Computed values

crystal & symmetry & method & result \\
\hline
monoclinic MoWS3 & Pm, No. 6 & DFT-r2SCAN & unit-cell volume 167.2 Å³; number of atoms in the cell 10 \\
trigonal Pd2In3 & P-3m1, No. 164 & rVV10 & unit-cell volume (Z = 1) 105.9 Å³; volume per atom 21.18 Å³ \\
Ag2HgGeSe3Te & Cm & DFT (LDA) & unit-cell volume (Z = 2) 422.3 Å³ \\
trigonal Au4Pd5Sn3 & P3m1, No. 156 & DFT-PBEsol & unit-cell volume (Z = 1) 202.3 Å³ \\
tetragonal NbSiC & P4/nmm, No. 129 & DFT-PBEsol & unit-cell volume (Z = 2) 71.09 Å³ \\
cubic Mg4La4Li3CdIn4 & P-43m, No. 215 & GAM & unit-cell volume (16 atoms) 422.8 Å³ \\
orthorhombic RbBeB3N4 & Pmm2, No. 25 & DFT-r2SCAN & unit-cell volume 129.2 Å³; number of atoms in the cell 9 \\
monoclinic Pb3Sn2S5 & C2/m, No. 12 & DFT (LDA) & unit-cell volume 478.3 Å³; number of atoms in the cell 20; volume per atom 23.91 Å³ \\